Within r²SCAN+rVV10, Al2O3–ZrO2–MgO glass (44.9 mol% Al2O3, 34.8 mol% ZrO2, 20.3 mol% MgO) (remark: a learned potential made the glass) is found to have a density of 3.80 g/cm³.

cubic V12Ga2SiGe in Fm-3 was studied in GGA-PBEsol, where its formation energy equals -0.32 eV/atom.